We ran PBEsol on BaCa3Ge4O12 in Pm (-3.6% biaxial strain in the (100) plane, other dimensions held) and found that its mean in-plane normal stress in the tension-positive convention is -18.04 GPa.